Computed values

| Compound | Symmetry | Case | Functional | Remark | Result |
|---|---|---|---|---|---|
| bismuth zinc oxide (BiZnO3) | R3 | n-type carriers | r2SCAN with spin–orbit coupling | The undoped crystal's own electrons and holes change the coefficient by 10 μV/K or more up to 10¹⁸ per cm³ at 600 K and up to 10¹⁹ at 900 K, and the second set's often at heavier doping and lower temperature too. Those values hang on the gap, and on giving electrons and holes the same relaxation time. r2SCAN usually makes a gap too narrow. HSE06 gives these bands a gap of 1.46 eV | highest power factor over relaxation time (300 K) 4.7 ×10¹⁰ W/(m K² s); highest power factor over relaxation time (600 K) 14 ×10¹⁰ W/(m K² s); highest power factor over relaxation time (900 K) 24 ×10¹⁰ W/(m K² s) |
| hexagonal YGaO3 | P63cm | at 300 K | r2SCAN meta-GGA | - | cubic forces at classical thermal displacements percent of harmonic 15; four phonon percent of heat carrying phonons scattering 4; tunnelling percent of conductivity 7 |
| Mg3Rh4Sn4 intermetallic | Immm | - | r2SCAN meta-GGA | - | plasma frequency 3.57 eV; rms Fermi velocity 4.27 ×10⁵ m/s; resistivity times mean free path 18.3 ×10⁻¹⁶ Ω m²; lowest plasma frequency 3.21 eV; highest plasma frequency 3.90 eV; resistivity times mean free path along best axis 17.9 ×10⁻¹⁶ Ω m² |
| MgHgMo2N4 | P-3m1 | - | DFT (PBEsol) | - | density of states within about 0.2 eV of the Fermi level 0.363 states/eV per atom |
| C12H8F2OS | P-1 | - | r2SCAN with spin–orbit coupling | - | valence spin splitting 0.00 meV; valence spin splitting coefficient α 0.00 eV Å; conduction spin splitting 0.00 meV; conduction spin splitting coefficient α 0.00 eV Å |
| rubidium copper gold hydride (Rb2CuAuH6) | I4/mmm | - | r2SCAN meta-GGA | - | quadrupole coupling size (Cu) 82.0 MHz; highest NQR line (Cu) 41.0 MHz |
| Ag2GeS3 | Cmc2_1 | p-type conduction | HSE06 with spin–orbit coupling | - | highest power factor over relaxation time (300 K) 7.0 ×10¹⁰ W/(m K² s); highest power factor over relaxation time (600 K) 20 ×10¹⁰ W/(m K² s); highest power factor over relaxation time (900 K) 33 ×10¹⁰ W/(m K² s) |
| Sr4Zn3Si | Pmm2 | - | r2SCAN meta-GGA | - | absorption of a small sphere in water (400 to 700 nm) 33 μm²/μm³; absorption of a small sphere in water (700 to 1350 nm) 8.6 μm²/μm³ |
| chalcopyrite LiInSe2 | I-42d | (211) surface | r2SCAN+rVV10 | - | surface energy 0.68 J/m2 |
| ScRh3 intermetallic | I4/mmm | - | r2SCAN meta-GGA | - | permittivity at 633 nm (ε1) -7.6; permittivity at 633 nm (ε2) 28 |
| bismuth gold plutonium oxide (Bi2AuPuO8) | P-1 | - | r2SCAN meta-GGA | - | energy above hull 35 meV/atom; cohesive energy 4.29 eV/atom; density 9.22 g/cm³; formation energy with spin-orbit coupling -1.434 eV/atom |
| Zr2NiRuSb2 | I-42d | - | r2SCAN meta-GGA | - | electron Frohlich coupling 0.321; electron polaron binding 10 meV; electron polaron mass 0.78 m_e; hole Frohlich coupling 0.283; hole polaron binding 9.0 meV; hole polaron mass 0.61 m_e |
| Ba3Au2Al2 | Immm | - | r2SCAN meta-GGA | - | permittivity at 633 nm (ε1) -7.8; permittivity at 633 nm (ε2) 14 |
| copper ruthenium oxide (Cu3RuO6) | R-3 | - | r2SCAN meta-GGA | - | density 6.40 g/cm³; energy above competing phases 79 meV/atom; cohesive energy 4.26 eV/atom; states at Fermi level 0.29 per eV per atom |
| Hf2CoAl8 | P4/mmm | temperature: 1600 | PET-MAD, by classical dynamics | - | mean linear thermal expansion from 300 K to 1600 K in dynamics under a universal potential 13.9 10⁻⁶/K |
| ordered Ge0.375Si0.625 | R3m | uniaxial [0001] strain of -0.8% | PET-OMAD-S (machine-learned potential) | without LO-TO splitting | highest zone-center phonon frequency 485 cm-1 |
| titanium antimonide (Ti2Sb) | Pnma | - | r2SCAN meta-GGA | - | absorption of a small sphere in water (400 to 700 nm) 17 μm²/μm³; absorption of a small sphere in water (700 to 1350 nm) 5.3 μm²/μm³ |
| La5Sn3As | P63/mcm | - | r2SCAN meta-GGA | - | states at the Fermi level 0.13 per eV per atom |
| cobalt gallium germanide (CoGaGe) | F-43m | - | r2SCAN meta-GGA | metallic, and in good metals electrons carry most of the heat | electronic thermal conductivity by Wiedemann Franz at 300 K 34 W/(m K); bulk over shear modulus 3.15; longitudinal sound speed 5.12 km/s; transverse sound speed 2.42 km/s; mean sound speed 2.72 km/s; Debye temperature 332 K; minimum lattice thermal conductivity 0.93 W/(m K) |
| ordered Mg0.5Cd0.5O | R3m | lithium on the magnesium site, growth conditions giving the lowest defect formation energy | r2SCAN with HSE06 band edges | further charges may be stable | formation energy with Fermi level in mid gap 1.00 eV |
| rubidium uranium oxide (Rb2UO4) | I4/mmm | at T = 600 K | r2SCAN meta-GGA | - | median free path (heat carriers) 3.4 nm; median speed (heat carriers) 2.5 km/s; median lifetime (heat carriers) 1.7 ps |
| barium aluminum oxide (BaAl4O7) | Pmn2_1 | aluminum vacancy, 4b (0.25, 0.18, 0.47) | r2SCAN with HSE06 band edges | further charges may be stable | zero phonon line (electron capture at charge -1) 3.04 eV; classical barrier to nonradiative capture (electron capture at charge -1) 0.03 eV |
| C4H6ClLiO6 | P-1 | p-type conduction | HSE06 with spin–orbit coupling | The holes are so heavy that they may hop rather than move in bands, which the calculation assumes | highest power factor over relaxation time (300 K) 4.2 ×10¹⁰ W/(m K² s); highest power factor over relaxation time (600 K) 3.6 ×10¹⁰ W/(m K² s) |
| DyCuGe | P63mc | (0001) surface | RPA, on RPBE's structures | - | adsorption energy of CO in the RPA -2.74 eV |